Computed values

MACE-MPA-0 (machine-learned potential) run on tetragonal LaPt2Cu2 (space group P4/mmm, #123) finished: ΔH_f = -0.61 eV/atom
HSE run on rhombohedral CdB2PbO6 (space group R-3, #148) finished: wavenumber of the lowest-lying optical phonon at the Brillouin zone centre (negative if imaginary) = 117.2 1/cm